Simulation summary

crystal & space group & method & result \\
\hline
HfCuSiAs & P4/nmm & DFT-r2SCAN & volume of the unit cell (Z = 2) 126.9 Å³ \\
Ti5CN4 & I4/m & PET-OMat-S (machine-learned potential) & unit cell volume 194.8 Å³; number of atoms in the cell 20 \\
Ti₂Cu₂O & #164 & DFT-r2SCAN & unit cell volume (Z = 1) 61.55 Å³ \\
GaInO₃ & #148 & DFT-PBE & conventional cell volume (hexagonal axes) 354.4 Å³; number of atoms in the cell 30 \\